DFT results

Mg at the La position (MgLa) in CuLaS2 [P2_1/c, No. 14] was studied in r2SCAN with HSE06 band edges, where its (+/-) defect level above the top of the valence band equals 0.24 eV and its (+/-) defect level below the bottom of the conduction band equals 1.96 eV.
A complex of O at the N position and a missing N atom (ON–VN) in β-Si3N4 [P6_3/m, No. 176] was studied in hybrid DFT (HSE06) (remark: O_N–v_N(-2) has rearranged away from the named sites; the host may rearrange around O_N–v_N(-3)), where its (2-/3-) defect level above the top of the valence band equals 5.13 eV and its (2-/3-) defect level below the bottom of the conduction band equals 0.65 eV.
Sr on Hf's site next to Ti on Hf's site in monoclinic HfO2 [P21/c] was studied in PBE0 (remark: the host may rearrange around Sr_Hf–Ti_Hf(0)), where its (0/2-) defect level above the top of the valence band equals 1.77 eV.
Within hybrid DFT (HSE06), Li at the Zn position (LiZn) in BeZn3Se4 [I-42m, No. 121] (Wyckoff position 2a (0, 0, 0)) is found to have a (0/-) defect level above the top of the valence band of 0.09 eV and a (0/-) defect level below the bottom of the conduction band of 2.89 eV.
A complex of Ag at the Zn position and Sn at the Zn position (AgZn–SnZn) in B4 ZnO was studied in DFT (r2SCAN), where its (2+/+) defect level above the top of the valence band equals -0.20 eV.
N at the Se position (NSe) in WSnCu6Se8 [F-43m, No. 216] (16e (0.88, 0.88, 0.88)) was studied in r2SCAN with HSE06 band edges, where its (0/-) defect level above the top of the valence band equals 0.14 eV and its (0/-) defect level below the bottom of the conduction band equals 0.91 eV.
A Te interstitial (Te_i) in Al2SiTe [I-42d, No. 122] was studied in hybrid DFT (HSE06), where its (2+/0) defect level above the top of the valence band equals 0.43 eV, its (2+/0) defect level below the bottom of the conduction band equals 1.15 eV, its (0/2-) defect level above the top of the valence band equals 1.46 eV and its (0/2-) defect level below the bottom of the conduction band equals 0.12 eV.
Within r2SCAN+rVV10 with HSE06 band edges, As on W's site in 2H-WSe2 [P63/mmc] (remark: further charges may be stable) is found to have a (0/-) defect level above the top of the valence band of 0.53 eV and a (0/-) defect level below the bottom of the conduction band of 0.98 eV.
Within r2SCAN+rVV10 with HSE06 band edges, Sn at the In position (SnIn) in InAgTeS [Cc, No. 9] is found to have a (+/0) defect level above the top of the valence band of 1.02 eV, a (+/0) defect level below the bottom of the conduction band of 0.13 eV, a (0/-) defect level above the top of the valence band of 1.10 eV and a (0/-) defect level below the bottom of the conduction band of 0.05 eV.
A missing S atom (VS) in Pt2BaS3 [P4_12_12, No. 92] (Wyckoff position 8b at (0.17, 0.26, 0.75)) was studied in r2SCAN with HSE06 band edges (remark: further charges may be stable), where its (+/0) defect level above the top of the valence band equals 0.35 eV and its (+/0) defect level below the bottom of the conduction band equals 1.72 eV.
Ti at the Nb position (TiNb) in Nb3Sc11O24 [P1, No. 1] (Wyckoff position 1a (0.1, 0.58, 0.29)) was studied in hybrid DFT (HSE06), where its (2+/+) defect level above the top of the valence band equals 0.73 eV, its (2+/+) defect level below the bottom of the conduction band equals 4.07 eV, its (+/-) defect level above the top of the valence band equals 1.09 eV and its (+/-) defect level below the bottom of the conduction band equals 3.71 eV.
Within r2SCAN with HSE06 band edges, a Sn-on-Zn antisite (SnZn) in stannite-type SnZnCu2Se4 (remark: further charges may be stable) is found to have a (2+/+) defect level above the top of the valence band of 0.35 eV and a (2+/+) defect level below the bottom of the conduction band of 0.26 eV.
Within hybrid DFT (HSE06), Li at the Zn position (LiZn) in ZnMg2O3 [Cmc2_1, No. 36] (remark: further charges may be stable) is found to have a (0/-) defect level above the top of the valence band of 0.86 eV and a (0/-) defect level below the bottom of the conduction band of 3.44 eV.
Within hybrid DFT (HSE06), interstitial H in Ge2TeSe [R3m] is found to have a (0/-) defect level above the top of the valence band of 0.01 eV and a (0/-) defect level below the bottom of the conduction band of 0.44 eV.
Within hybrid DFT (HSE06), a missing Ba atom (VBa) in Bi2CaBa2 [Cmc2_1, No. 36] (Wyckoff position 4a (0, 0.04, 0)) (remark: further charges may be stable) is found to have a (2+/2-) defect level above the top of the valence band of 0.37 eV and a (2+/2-) defect level below the bottom of the conduction band of 0.99 eV.
A missing S atom (VS) in Sc2SeS2 [Immm, No. 71] was studied in DD-RSH-CAM (remark: further charges may be stable), where its (2+/+) defect level above the top of the valence band equals 1.86 eV, its (2+/+) defect level below the bottom of the conduction band equals 0.59 eV, its (+/0) defect level above the top of the valence band equals 2.29 eV and its (+/0) defect level below the bottom of the conduction band equals 0.17 eV.
Within r2SCAN with HSE06 band edges, Sc vacancy in rock-salt ScN [Fm-3m] (remark: further charges may be stable) is found to have a (3+/3-) defect level above the top of the valence band of 0.12 eV and a (3+/3-) defect level below the bottom of the conduction band of 0.80 eV.
Within r2SCAN with HSE06 band edges, As on Ti's site in Pb2ZrTiO6 [R3m] is found to have a (+/-) defect level above the top of the valence band of 2.61 eV and a (+/-) defect level below the bottom of the conduction band of 1.28 eV.
Within DD-RSH-CAM, interstitial O in xenotime YPO4 [I41/amd] is found to have a (+/0) defect level above the top of the valence band of 2.33 eV, a (+/0) defect level below the bottom of the conduction band of 7.71 eV, a (0/-) defect level above the top of the valence band of 5.55 eV, a (0/-) defect level below the bottom of the conduction band of 4.48 eV, a (-/2-) defect level above the top of the valence band of 6.38 eV and a (-/2-) defect level below the bottom of the conduction band of 3.66 eV.
Mg at the Y position (MgY) in Zn3YN3 [P6_3/mmc, No. 194] was studied in hybrid DFT (HSE06), where its (0/-) defect level above the top of the valence band equals 0.03 eV and its (0/-) defect level below the bottom of the conduction band equals 1.82 eV.
A missing Ga atom (VGa) in rhombohedral GaLaO3 [R-3c, No. 167] was studied in hybrid DFT (HSE06), where its (2+/+) defect level above the top of the valence band equals 0.63 eV, its (2+/+) defect level below the bottom of the conduction band equals 4.84 eV, its (+/-) defect level above the top of the valence band equals 1.35 eV, its (+/-) defect level below the bottom of the conduction band equals 4.12 eV, its (-/3-) defect level above the top of the valence band equals 1.36 eV and its (-/3-) defect level below the bottom of the conduction band equals 4.11 eV.
Within r2SCAN+rVV10 with HSE06 band edges, the H interstitial (H_i) in PdBaTe [I4_1md, No. 109] is found to have a (0/-) defect level above the top of the valence band of 0.02 eV and a (0/-) defect level below the bottom of the conduction band of 1.06 eV.
Within hybrid DFT (HSE06), a missing Rb atom (VRb) in DyRbS2 [R-3m, No. 166] (remark: further charges may be stable; 4f levels left out) is found to have a (+/-) defect level above the top of the valence band of 0.50 eV and a (+/-) defect level below the bottom of the conduction band of 2.69 eV.
Within DD-RSH-CAM, a missing F atom (VF) in RhScF6 [R-3, No. 148] is found to have a (+/0) defect level above the top of the valence band of 3.84 eV, a (+/0) defect level below the bottom of the conduction band of 4.37 eV, a (0/-) defect level above the top of the valence band of 7.07 eV and a (0/-) defect level below the bottom of the conduction band of 1.14 eV.
Within DD-RSH-CAM, a missing Se atom (VSe) in Be2TeSe [I-42d, No. 122] is found to have a (2+/+) defect level above the top of the valence band of 1.66 eV, a (2+/+) defect level below the bottom of the conduction band of 1.61 eV, a (+/0) defect level above the top of the valence band of 1.73 eV, a (+/0) defect level below the bottom of the conduction band of 1.54 eV, a (0/2-) defect level above the top of the valence band of 2.78 eV and a (0/2-) defect level below the bottom of the conduction band of 0.50 eV.
A complex of B at the Ge position and a missing Si atom (BGe–VSi) in zinc blende SiGe [F-43m, No. 216] (ordered alloy structure) was studied in DFT (r2SCAN), where its (+/0) defect level above the top of the valence band equals -0.02 eV, its (0/-) defect level above the top of the valence band equals 0.25 eV and its (-/2-) defect level above the top of the valence band equals 0.66 eV.
Within r2SCAN with HSE06 band edges, N at the O position (NO) in delafossite CuLaO2 [R-3m, No. 166] is found to have a (0/-) defect level above the top of the valence band of 1.70 eV and a (0/-) defect level below the bottom of the conduction band of 2.16 eV.
The C interstitial (C_i) in amorphous zinc-tin-oxygen (20 at.% Zn, 20 at.% Sn and 60 at.% O) (site-averaged) was studied in hybrid DFT (HSE06) (remark: this method failed its lab check; a learned potential made the glass; only 3 of 6 sites gave a value), where its (4+/3+) defect level above the top of the valence band equals 2.64 eV and its (4+/3+) defect level below the bottom of the conduction band equals -0.11 eV.
Nb on Zr's site in ZrO2 [Pca21] was studied in hybrid DFT (HSE06), where its (+/0) defect level above the top of the valence band equals 3.69 eV, its (+/0) defect level below the bottom of the conduction band equals 1.81 eV, its (0/-) defect level above the top of the valence band equals 4.25 eV and its (0/-) defect level below the bottom of the conduction band equals 1.25 eV.
A missing H atom (VH) in C22H34Cu2I2O4S4 [C2/m, No. 12] was studied in hybrid DFT (HSE06), where its (+/0) defect level above the top of the valence band equals 0.18 eV, its (+/0) defect level below the bottom of the conduction band equals 3.41 eV, its (0/-) defect level above the top of the valence band equals 3.35 eV and its (0/-) defect level below the bottom of the conduction band equals 0.24 eV.
F at the O position (FO) in Bi2O2Se [C2/c, No. 15] was studied in r2SCAN+rVV10 with HSE06 band edges, where its (+/0) defect level above the top of the valence band equals 1.61 eV and its (+/0) defect level below the bottom of the conduction band equals 0.00 eV.
A Ga-on-Cd antisite (GaCd) in GaCd2AgSe4 [I-42m, No. 121] was studied in r2SCAN+rVV10 with HSE06 band edges, where its (+/0) defect level above the top of the valence band equals 1.43 eV and its (+/0) defect level below the bottom of the conduction band equals 0.01 eV.